[DFT (r2SCAN)] Mg₅CdPt₄Au₂ in I4/mmm, external pressure of 5 GPa (remark: without LO-TO splitting): highest-frequency Γ mode without LO–TO splitting = 334 cm^-1
[r2SCAN+U] Co₅AlO₈ in R-3m: upper limit of the phonon spectrum = 733 cm^-1, phonon band center = 440 cm^-1, Debye temp. (from avg. phonon frequency) = 845 K, maximum phonon gap width Δω_max = 0 cm^-1, zero-point energy = 81.9 meV per atom, specific isochoric heat capacity cv at T = 298 K = 0.532 J/g·K
[DFT (r2SCAN)] Ba₂RhZn₂ in C2/m: electronic density of states at the Fermi level N(EF) = 0.65 per eV per atom
[DFT (r2SCAN)] SrAuZn₂Sn in I4mm: C11 = 115 GPa, C12 = 21.0 GPa, C13 = 52.3 GPa, C33 = 101 GPa, C44 = 21.0 GPa, C66 = 17.3 GPa
[Hartree-Fock] K₂AuCuSe₂ in C2/m: calculated energy band gap = 8.3 eV
[DFT (r2SCAN)] AuGeP₂ in I-42d: average volume per atom = 21 Å^3/atom
[r2SCAN+rVV10] Ce₃SbSe₂ in P-3m1: DOS(EF) (with SOC) = 0.61 per eV per atom
[DFT (r2SCAN)] Mo₂Rh₆Pt in Fmmm: average volume per atom = 14 Å^3/atom
[DFT (r2SCAN)] Ti₅Ir₆Cu in Immm: spectral reflectance R(λ) at 450 nm = 56 %, spectral reflectance R(λ) at 550 nm = 55 %, spectral reflectance R(λ) at 633 nm = 56 %, spectral reflectance R(λ) at 650 nm = 56 %
[DFT (r2SCAN)] K₂Zr(BO₃)₂ in R-3m: ratio of bulk modulus to shear modulus = 1.94, speed of longitudinal sound waves = 6.26 km s⁻¹, speed of sound (transverse waves) = 3.46 km s⁻¹, average speed of sound = 3.86 km s⁻¹, Debye temperature (ΘD) = 490 K, minimum phonon thermal conductivity = 1.3 W/(m K)
[r2SCAN+rVV10] Rb₂CaCdAs₂ in P-4m2: conduction-band effective mass = 0.15 m₀
[r2SCAN+rVV10] hexagonal Ru (10-10)/hexagonal PtSn (10-10) interface: work of interfacial separation = 3.42 J/m2, shortest distance across the interface = 2.68 Å, contact potential difference V_CPD = 0.302 eV
[CHGNet 0.3.0 (machine-learned potential)] Pb₂Sb₂O₄BrCl in Amm2, ε_[001] = +1.6%, uniaxial (remark: doubtful: it relaxed to a cell whose proportions differ from the given one's by over 8%): strain energy = 0.334 meV per atom, stress along the uniaxial loading direction (positive for tension) = 0.284 GPa
[HSE06+SOC] Ag₂InGaTe₂Se₂ in C2, hole-type charge carriers: 600 K Seebeck coefficient when doped to 1e+18 carriers per cubic centimeter = 580 μV K⁻¹, 600 K Seebeck coefficient when doped to 1e+19 carriers per cubic centimeter = 384 μV K⁻¹, 600 K Seebeck coefficient when doped to 1e+20 carriers per cubic centimeter = 205 μV K⁻¹, 600 K Seebeck coefficient when doped to 1e+21 carriers per cubic centimeter = 77 μV K⁻¹
[PET-OMAD-S (machine-learned potential)] L12 TaRh₃: lowest q = 0 optical phonon frequency ν_opt (minus sign if imaginary) = 132.8 cm^-1
[DFT (r2SCAN)] ScRu₃Ga₂ in P-3m1: spectral reflectance R(λ) at 450 nm = 46 %, spectral reflectance R(λ) at 550 nm = 38 %, spectral reflectance R(λ) at 633 nm = 45 %, spectral reflectance R(λ) at 650 nm = 46 %
[hybrid DFT (HSE06)] CaPaCl₆ in C2/m: calculated direct gap Eg^dir = 3.29 eV
[DFT (r2SCAN)] Na₂ZnS₂ in Ibam, 300 K: lattice thermal conductivity along the a axis = 1.7 W/(m K), κ_lat (b axis) = 1.2 W/(m K), κL along c = 1.2 W/(m K)
[DFT (r2SCAN)] MgPdPt₆ in P4/mmm: bare Drude plasma energy = 5.31 eV, lowest of the three principal unscreened plasma energies = 4.87 eV, negative of the ratio of the real to the imaginary part of the permittivity at 633 nm = 0.85, solar energy absorption of an opaque layer = 25 %, visible light transmittance of a 10 nm film = 19 %, hyperbolic bandwidth = 0.00 eV
[hybrid DFT (HSE06)] IrCo₈ in I4/mmm (remark: doubtful: the cell isn't fully relaxed): average volume per atom = 12 Å^3/atom
[DFT (r2SCAN)] Sc2RhGa5 in I4/mmm: average volume per atom = 16 Å^3/atom
[DFT (r2SCAN)] ScTi₅N₄ in C2/m: electronic density of states at the Fermi level N(EF) = 0.40 per eV per atom
[hybrid DFT (HSE06)] MgBe₄S₂Se₃ in Imm2: calculated minimum vertical band gap = 3.509 eV
[r2SCAN+U] Zn2NiO4 in Imma: spin polarization of the density of states at the Fermi level = 88 %
[r2SCANh] diopside (CaMgSi2O6) in C2/c: G_iso = 75.1 GPa, E_iso = 186 GPa, isotropic Poisson's ratio = 0.237, c11 = 218 GPa, c12 = 76.6 GPa, c13 = 60.2 GPa; vs experiment: shear modulus 67 GPa (clinopyroxene, 298 K), Young's modulus 160.3 GPa (diopside), Poisson's ratio 0.26 (diopside, isotropic mean value for mineral)
[DFT (r2SCAN)] BaMgPd₂Ga₂ in P-3m1: B0 = 63 GPa
[r2SCAN+rVV10] RbLiInBr₃ in P2₁/m: energy above the ground-state hull = 50 meV per atom, atomization energy per atom = 3.03 eV/atom, density = 3.50 g/cm³
[DFT (r2SCAN)] Pt₅SnGe in P4/mmm: average volume per atom = 16 Å^3/atom
[r2SCAN+SOC] LiMoO₂(PO₄) in Pbcn: magnitude of the valence-band spin splitting = 0.00 meV, spin-splitting coefficient αVB = 0.00 eV Å, SOC-induced conduction-band spin splitting = 0.00 meV, spin-splitting coefficient α for conduction electrons = 0.00 eV Å
[DFT (r2SCAN)] BaNiIrP2 in I-4m2: heat of formation = -0.9 eV/atom
[r2SCAN with HSE06 band edges] Sr₆TiO₈ in Fm-3m, substitutional Al impurity at the Ti site (remark: further charges may be stable): emission bandwidth at 300 K for electron capture by a center of charge 0 = 0.67 eV
[PET-OMat-S (machine-learned potential)] CaYPd₂ in P4/mmm: c44 = 21.83 GPa, Poisson's ratio (Voigt–Reuss–Hill average) = 0.312, longitudinal sound speed in the polycrystalline material = 3.834 km s⁻¹, transverse sound velocity vt of the polycrystalline aggregate = 2.003 km s⁻¹, Debye characteristic temperature from elastic data = 237.4 K